Q: What does r2SCAN+U+rVV10 give for the MoAlO3 (001) surface (space group P21/m)?
A: The γ_surf is 0.75 J/m^2.

Q: What does r2SCAN+rVV10 give for C17H12ClNO (space group P-1)?
A: The heat of formation is -0.08 eV per atom.

Q: What does r2SCAN+rVV10 with HSE06 band edges give for a selenium-on-molybdenum antisite in molybdenum sulfide selenide (space group P-3m1) (remark: further charges may be stable)?
A: The number of singly occupied orbitals in the 0 charge state is 0.00, the number of singly occupied orbitals in the -1 charge state is 1 and the number of singly occupied orbitals in the -2 charge state is 0.00.

Task: estimate the isotropic Eliashberg theory in r2SCAN result for Y2GaP (space group Cmcm).
Answer: superconducting transition temperature from isotropic Eliashberg theory 0.0 K